Calculated properties

We ran PBEsol on BaRh (P6₃/mmc) and found that its volume of the conventional unit cell is 114.5 Å³ and its number of formula units Z is 2.

When TaNiGa (Cmcm) is calculated with r2SCAN, the cell volume is 331.0 Å³ and the number of atoms in the cell is 24.

When ZnBe₂F₆ (C2) is calculated with r2SCAN, the cell volume (Z = 2) is 221.8 Å³.

We ran r2SCAN on Sc₂FeC₂ (C2/m) and found that its unit cell volume (Z = 4) is 267.6 Å³.

We ran PBE on ZrSiS4 (Cmmm) and found that its volume of the unit cell is 242.9 Å³, its number of atoms in the cell is 12 and its volume per atom is 20.24 Å³.

When ordered Nb₀.₅Ta₀.₅Al₃ (C2/m) is calculated with PET-OMAD-S (machine-learned potential), the cell volume (16 atoms) is 249.9 Å³ and the volume per atom is 15.62 Å³.

When CuAl₆Ge₂ (P6̄2m) is calculated with LDA, the unit-cell volume is 143.4 Å³, the number of atoms in the cell is 9 and the volume per atom is 15.94 Å³.

When ScNi3B2 (P6/mmm) is calculated with PBE, the volume of the conventional unit cell (Z = 1) is 63.18 Å³.

When LiCo₃Fe₃Ge₄ (R3m) is calculated with PBE, the unit cell volume (hexagonal axes, 33 atoms) is 415.9 Å³ and the volume per atom is 12.60 Å³.

When CrB-type NbB (Cmcm) is calculated with MS2, the conventional cell volume (Z = 4) is 90.56 Å³ and the volume per atom is 11.32 Å³.

We ran HSE06 on Nb₂W₃Mo₄ (P3̄m1) and found that its unit cell volume is 143.8 Å³ and its number of atoms in the cell is 9.

When HgScAu (P6₃/mmc) is calculated with r2SCAN, the unit cell volume is 118.9 Å³, the number of formula units Z is 2 and the volume per atom is 19.81 Å³.

We ran HSE06 on Ta8Co (I4/mmm) and found that its unit cell volume is 308.5 Å³ and its number of formula units Z is 2.

We ran rSCAN on CsBrCl₂ (P6₃/mmc) and found that its volume of the conventional unit cell is 407.0 Å³ and its number of atoms in the cell is 8.

We ran rVV10 on I (P2/c) and found that its unit cell volume (4 atoms) is 169.0 Å³.

When LiHg₂InS₄ (Pmn2₁) is calculated with MACE-MPA-0+D3(BJ) (machine-learned potential), the unit cell volume (Z = 2) is 383.6 Å³ and the volume per atom is 23.97 Å³.

When Ag₂MgF₄ (Cmmm) is calculated with r2SCAN, the unit cell volume (14 atoms) is 221.3 Å³.

We ran PET-MAD-S 1.6 (machine-learned potential) on WMo₂N₃ (C2/m) and found that its volume of the unit cell (Z = 4) is 239.5 Å³ and its volume per atom is 9.980 Å³.

When S (P3₂21) is calculated with PBE (remark: doubtful), the volume of the unit cell (3 atoms) is 102.1 Å³.

We ran r2SCAN on Ti₂GaB₂ (P6̄m2) and found that its unit cell volume (5 atoms) is 59.20 Å³.

We ran PBE on Ru₄CSi₃ (R3) and found that its volume of the conventional unit cell (hexagonal axes, 24 atoms) is 306.7 Å³.

We ran PBEsol on GaAl₇P₂As₆ (Pm) and found that its unit cell volume is 356.0 Å³, its number of formula units Z is 1 and its volume per atom is 22.25 Å³.

When Ga2Se3S2 (Cm) is calculated with r2SCAN+D3(BJ), the unit-cell volume (Z = 2) is 327.7 Å³.

We ran r2SCAN+D4 on As₂Te₂S (R3̄m) and found that its unit-cell volume (hexagonal axes, 15 atoms) is 386.7 Å³.